{"formula": "tetragonal CsAuCl3(001)/SiO2(001) (P41212) stack", "xc": "r2SCAN+rVV10 with HSE06 band edges", "valence band offset (film relative to the substrate) [eV]": 3.98, "conduction band offset (film relative to the substrate) [eV]": -2.74}
{"formula": "tetragonal SrWO4(001)/cubic CuCl(100) stack", "xc": "r2SCAN+rVV10 with HSE06 band edges", "valence band offset (film relative to the substrate) [eV]": -3.21, "conduction band offset (film relative to the substrate) [eV]": 0.373}